RbKBa4Bi2O10 in C2/m, #12 | MACE-MPA-0 (machine-learned potential) | unit cell volume (36 atoms): 718.3 Å³
HfTiZr2O8 in P-42m, #111 | PBEsol | volume of the unit cell: 127.9 Å³ | number of atoms in the cell: 12
Ag2Zn3SiAs4 in P-1, #2 | r2SCAN+rVV10 | cell volume: 1639 Å³ | number of atoms in the cell: 80 | volume per atom: 20.49 Å³
bcc elemental tantalum | r2SCAN+D3(BJ)-ATM+SOC | volume of the unit cell (2 atoms): 35.86 Å³
NbMoO4 in Cmmm, #65 | r2SCAN+U | unit cell volume (Z = 2): 143.6 Å³ | volume per atom: 11.97 Å³
Pt2InSb in P21/m | PBE | cell volume (Z = 2): 159.2 Å³
PoTe2 in Pnnm | r2SCAN+rVV10 | unit cell volume (Z = 2): 235.4 Å³
Ta3NbC in C2/m, #12 | r2SCAN | cell volume V (20 atoms): 312.6 Å³ | volume per atom: 15.63 Å³
W2PtAl5 in P4/mmm, #123 | MACE-MPA-0 (machine-learned potential) | cell volume V: 120.8 Å³ | number of formula units Z: 1
AlGaP2 in P3m1 | RPBE | conventional cell volume: 85.48 Å³ | number of formula units Z: 1
SrIr2P2 in P3_221, #154 | PBEsol+U | unit-cell volume: 275.1 Å³ | number of formula units Z: 3
TiSn3S6Se2 in C2, #5 | PET-OMat-S (machine-learned potential) | unit-cell volume: 583.5 Å³ | number of formula units Z: 2